First-principles data

| compound | space group | system | method | remark | WF [eV] | experiment |
|---|---|---|---|---|---|---|
| LaYCu2Si2 | P-3m1 | (0001) face, top layer half a plane of La, then CuSi | r2SCAN meta-GGA | - | 1.98 | - |
| LaAuN | P4/nmm | (100) face, 3.6 Å slab | DFT (PBEsol) | - | 2.20 | - |
| La3ZnSi3 | Cmcm | (011) face | r2SCAN meta-GGA | - | 2.59 | - |
| Mo2AlC | R3m | (01-12) surface, ending in Mo over C, Mo and Al | r2SCAN meta-GGA | - | 4.02 | - |
| FeCoAl | P3m1 | (10-10) surface, ending in CoAl over FeCo | r2SCAN meta-GGA | - | 4.44 | - |
| SrCaPd2Zn | Imm2 | (011) face, top layer Pd, then Sr | r2SCAN meta-GGA | - | 2.78 | - |
| Ti2NbB4 | Immm | (010) face, 8.1 Å slab | r2SCAN meta-GGA | - | 4.48 | - |
| BaPt2Si2 | C2/c | (001) face, top layer Si, then Pt | r2SCAN meta-GGA | - | 3.82 | - |
| MnRh3Pt | P21/m | (010) face, 5.7 Å slab | r2SCAN meta-GGA | not the ground state; doubtful | 4.81 | - |
| CaV4O8 | Cm | (001) face, top layer half a plane of O, then O and Ca | r2SCAN meta-GGA | - | 3.74 | - |
| L12 TiAl3 | Pm-3m | (111) surface, 11.4 Å film | r2SCAN+rVV10 | - | 4.54 | - |
| SmTc2Si2 | I4/mmm | (001) face, a different cut | r2SCAN meta-GGA | - | 2.49 | - |
| CoAu2CuSn4 | P3m1 | (11-20) face, 8.2 Å slab | HSE06 hybrid DFT | - | 4.49 | - |
| CuHf6N4 | Cmcm | (013) face | r2SCAN meta-GGA | - | 3.88 | - |
| Ti3MoAl2 | P-3m1 | (10-10) face, 15.4 Å slab | MS0 | - | 3.93 | - |
| CoSi (cobalt monosilicide) | P21/c | (010) face, 8.7 Å slab | HSE06 hybrid DFT | - | 4.44 | CoSi (P213): work function 4.87 eV (polycrystal) |
| Ti5Si4 | P41212 | (001) face, top layer Ti, then Si | r2SCAN meta-GGA | - | 4.35 | - |
| Sc5Ir4Ag | P4/mmm | (101) surface, ending in ScIr over ScIr and ScAg | r2SCAN meta-GGA | - | 3.71 | - |
| Y2BiO5 | P21/c | (102) surface, ending in 2 Y over YBi | r2SCAN meta-GGA | - | 3.58 | - |
| Pt3Al | Pm-3m | (100) face, top layer half a plane of Pt, then PtAl | r2SCAN meta-GGA | - | 5.08 | - |
| Th2Au3Al4Si2 | Cmmm | (021) face | r2SCAN meta-GGA | - | 3.57 | - |
| Sr2Ni | C2/m | (401) face | r2SCAN meta-GGA | - | 2.56 | - |
| HfCuGe2 | P4/nmm | (112) face | r2SCAN meta-GGA | - | 4.56 | - |
| Sc4C2F | R-3m | (11-20) face, 4.9 Å slab | DFT (PBEsol) | - | 3.02 | - |